Simulation summary

With r2SCAN meta-GGA, we obtain for Rb₂Ba₂UO₆ [C2/m, #12] an electron DOS effective mass of 29 m_0, an effective density of states in the conduction band at 300 K of 4e+21 cm⁻³, a spacing of the two lowest CBs of 0.69 eV, a valence-band hole effective mass of 3.4 m_0, a density of states effective mass of holes of 4.1 m_0 and an effective density of states in the valence band at 300 K of 2.1e+20 cm⁻³.

With r2SCAN meta-GGA, we obtain for Ba₃Gd(BO₃)₃ [R3̄, #148] an electron DOS effective mass of 20 m_0, an effective density of states in the conduction band at 300 K of 2.2e+21 cm⁻³, an E(next same-spin CB) − E(lowest CB) of 0.08 eV, an E_CBM(opposite spin) − E_CBM of 0.70 eV, a valence-band hole effective mass of 6.2 m_0 and a density of states effective mass of holes of 9.7 m_0.

Calculations on C₁₂H₈FN₂O₂V [P1̄, #2] with r2SCAN+rVV10 yield an electron DOS effective mass of 7.9 m_0, an effective density of states in the conduction band at 300 K of 5.6e+20 cm⁻³, a spacing of the two lowest CBs of 0.09 eV, a valence-band hole effective mass of 6.9 m_0, a density of states effective mass of holes of 6.1 m_0 and an effective density of states in the valence band at 300 K of 3.8e+20 cm⁻³.

Calculations on LiSrGdS₃ [C2/m, #12] with r2SCAN meta-GGA yield an electron DOS effective mass of 0.51 m_0, an effective density of states in the conduction band at 300 K of 9.2e+18 cm⁻³, an E(next same-spin CB) − E(lowest CB) of 0.80 eV, a valence-band hole effective mass of 1.5 m_0, a density of states effective mass of holes of 2.9 m_0 and an effective density of states in the valence band at 300 K of 1.2e+20 cm⁻³.

Calculations on CaIn₂TiO₆ [R3, #146] with r2SCAN meta-GGA yield an electron DOS effective mass of 0.47 m_0, an effective density of states in the conduction band at 300 K of 8.2e+18 cm⁻³, a spacing of the two lowest CBs of 0.33 eV, a valence-band hole effective mass of 5.4 m_0, a density of states effective mass of holes of 20 m_0 and an effective density of states in the valence band at 300 K of 2.3e+21 cm⁻³.

Calculations on K₂TlGa₃F₁₂ [R3̄m, #166] with r2SCAN meta-GGA yield an electron DOS effective mass of 2.7 m_0, an effective density of states in the conduction band at 300 K of 1.1e+20 cm⁻³, a spacing of the two lowest CBs of 1.65 eV, a valence-band hole effective mass of 7.0 m_0, a density of states effective mass of holes of 16 m_0 and an effective density of states in the valence band at 300 K of 1.6e+21 cm⁻³.

Calculations on K₂SiS₃ [C2/m, #12] with r2SCAN+rVV10 yield an electron DOS effective mass of 1.0 m_0, an effective density of states in the conduction band at 300 K of 2.6e+19 cm⁻³, a spacing of the two lowest CBs of 0.97 eV, a valence-band hole effective mass of 3.1 m_0, a density of states effective mass of holes of 2.8 m_0 and an effective density of states in the valence band at 300 K of 1.2e+20 cm⁻³.

Calculations on La₅O₄(SeO₃)₂Br₃ [C2/m, #12] with r2SCAN meta-GGA yield an electron DOS effective mass of 2.2 m_0, an effective density of states in the conduction band at 300 K of 8.1e+19 cm⁻³, a spacing of the two lowest CBs of 0.35 eV, a valence-band hole effective mass of 6.3 m_0, a density of states effective mass of holes of 7.5 m_0 and an effective density of states in the valence band at 300 K of 5.1e+20 cm⁻³.

Calculations on Ag₆Mo₁₀O₃₃ [P1̄, #2] with r2SCAN meta-GGA yield an electron DOS effective mass of 8.3 m_0, an effective density of states in the conduction band at 300 K of 6e+20 cm⁻³, a spacing of the two lowest CBs of 0.01 eV, a valence-band hole effective mass of 5.7 m_0, a density of states effective mass of holes of 7.1 m_0 and an effective density of states in the valence band at 300 K of 4.8e+20 cm⁻³.

Calculations on Li3DySe3 [R-3] with r2SCAN meta-GGA yield an electron DOS effective mass of 3.7 m_0, an effective density of states in the conduction band at 300 K of 1.8e+20 cm⁻³, a spacing of the two lowest CBs of 0.14 eV, a valence-band hole effective mass of 0.70 m_0, a density of states effective mass of holes of 0.96 m_0 and an effective density of states in the valence band at 300 K of 2.4e+19 cm⁻³.

With r2SCAN meta-GGA, we obtain for LiThPdIn [F4̄3m, #216] an electron DOS effective mass of 1.9 m_0, an effective density of states in the conduction band at 300 K of 6.5e+19 cm⁻³, a spacing of the two lowest CBs of 1.55 eV, a valence-band hole effective mass of 0.69 m_0, a density of states effective mass of holes of 2.7 m_0 and an effective density of states in the valence band at 300 K of 1.1e+20 cm⁻³.

With r2SCAN+rVV10, we obtain for C₁₆H₁₂BrNO₂ [P1̄, #2] an electron DOS effective mass of 3.8 m_0, an effective density of states in the conduction band at 300 K of 1.8e+20 cm⁻³, a spacing of the two lowest CBs of 0.04 eV, a valence-band hole effective mass of 16 m_0, a density of states effective mass of holes of 13 m_0 and an effective density of states in the valence band at 300 K of 1.2e+21 cm⁻³.